monoclinic Ag2Al2S3Te (C2, no. 5) / PBE0 / calculated smallest direct gap: 3.313 eV
monoclinic Ba6La2In4O15 (barium lanthanum indium oxide) (Cc, no. 9) / DD-RSH-CAM with spin-orbit coupling / calculated band gap: 5.19 eV
LuLi4 (I4/m) / PET-OMAD-S (machine-learned potential) / bulk modulus: 18 GPa
Sr2H2BrI (P4mm), neutral Br interstitial, 24-atom cell, from the pure elements / PET-OMat-S+D3(BJ) (machine-learned potential) / formation energy: 0.15 eV
trigonal BiRuSbO6 (P-31c, no. 163) / HSE06 hybrid DFT / calculated band gap: 1.75 eV
monoclinic ordered Ta2.5Nb0.5S4 (Pm, no. 6) / mBEEF / density of states within about 0.4 eV of the Fermi level: 0.384 states/eV per atom
monoclinic C9H8Cl2O (P2_1/c, no. 14) / r2SCAN+rVV10 / volume: 11.0 Å³/atom
hexagonal Ca4Cu3Zn2As5 (calcium copper zinc arsenide) (P6_3/mmc, no. 194) / r2SCAN meta-GGA / hole mass (in the ab plane): 0.17 m_e / hole mass (along c): 4.1 m_e
orthorhombic intermetallic GdMn12 (Imm2, no. 44) / r2SCAN meta-GGA / states at the Fermi level: 0.42 per eV per atom
S substituting for Si at the type-B NiSi2(111)/Si(111) interface, sheet concentration of 0.49×10¹⁴ atoms/cm² / r2SCAN meta-GGA (remark: an idealized interface; this method failed its lab check) / segregation energy (from the interior of Si): -1.26 eV / segregation energy (from the interior of NiSi2): -1.22 eV / shift of the electron barrier (doped less clean): -0.08 eV
monoclinic NaMg(SO4)F·2H2O (P2_1/m, no. 11) / r2SCAN meta-GGA / mean electron effective mass: 0.53 m_e
monoclinic LiYW2O8 (lithium yttrium tungsten oxide) (P2/c, no. 13), (100) slab, O-terminated, with half a layer of Li and O beneath, from the bulk band edges / r2SCAN meta-GGA / surface electron affinity: 3.52 eV